DFT results

rhombohedral C3S was studied in r2SCAN, where its highest mode slope equals 8.0 cm-1/GPa, its highest mode Gruneisen parameter equals 0.82, its least Gruneisen parameter of modes from 50 cm-1 equals -2.3 and its bulk modulus equals 107 GPa.
Within r2SCAN+U, 2H-barium nickel trioxide in P6_3/mmc is found to have a highest mode slope of 5.0 cm-1/GPa, a highest mode Gruneisen parameter of 0.76, a least Gruneisen parameter of modes from 50 cm-1 of 0.2 and a bulk modulus of 98 GPa.
Cr3Rh in Pm-3n was studied in r2SCAN, where its highest mode slope equals 2.6 cm-1/GPa, its highest mode Gruneisen parameter equals 1.13, its least Gruneisen parameter of modes from 50 cm-1 equals 1.07 and its bulk modulus equals 117 GPa.
Within r2SCAN, Ba2SrTeO6 in R-3 is found to have a highest mode slope of 7.7 cm-1/GPa, a highest mode Gruneisen parameter of 1.16, a least Gruneisen parameter of modes from 50 cm-1 of 0.33 and a bulk modulus of 109 GPa.